r²SCAN+U gives tokyoite (Ba2MnV2O9H) (remark: the magnetic order is undecided) a max. atomic moment of 3.35 μB, a spontaneous magnetization of 0.23 T and an energy advantage of parallel spin alignment over the best alternative arrangement of 0.0 meV per magnetic atom.
HSE06 predicts that AuNaC2 [P4/mmm] has a mean atomic volume of 18.8 Å^3/atom.
r²SCAN+U+rVV10 shifted to the HSE06 gap gives VF3·3H2O [R3m] an index of refraction at 589 nm for light polarized perpendicular to the c-axis of 1.51 and an index of refraction for c-polarized light (589 nm) of 1.45.
r²SCAN gives La3Se4O12F [P63mc] (remark: has imaginary modes) a total (electronic + ionic) dielectric constant of 7.8.
r²SCAN+rVV10 shifted to the HSE06 gap gives LaSr2NaSe4 [P2/m] a computed absorption threshold measured from the band-gap energy of 0.89 eV, a direct absorption edge (α = 10 μm⁻¹) of 3.37 eV, an α_dir(589 nm) of 0.00 per μm and an ideal solar cell efficiency for a 0.5 μm thick absorber with direct absorption only of 3.3 %.
r²SCAN gives FeCu3S4 [P-43m] a density of states at the Fermi energy of 0.35 per eV per atom.
r²SCAN predicts that Cu2Ba5 [C2/c] has a plasma frequency of 1.52 eV, a root-mean-square Fermi velocity of 2.03 ×10⁵ m/s, a product of electrical resistivity ρ and carrier mean free path λ of 46.7 ×10⁻¹⁶ Ω m², a lowest plasma frequency ωp of 1.42 eV, a largest intraband plasma frequency of 1.65 eV and a resistivity–mean free path product along the best axis of 40.3 ×10⁻¹⁶ Ω m².
r²SCAN+U predicts that ZnCoAl4O8 [F-43m] (at 600 K) has a size of cubic forces relative to harmonic forces in per cent for classical thermal motion of 18, a Γ_4ph as a percentage of Γ_total for heat-carrying phonons of 6 and a Wigner coherence term as a percentage of total κL of 9.